Computed values

| formula | symmetry | method | result |
|---|---|---|---|
| Pt<sub>3</sub>SSe<sub>5</sub> | P3m1 | rev-vdW-DF2 | volume of the conventional unit cell (Z = 1) 187.0 Å³ |
| MnAuAl | I4mm | r2SCAN | volume of the conventional unit cell 93.06 Å³; number of atoms in the cell 6 |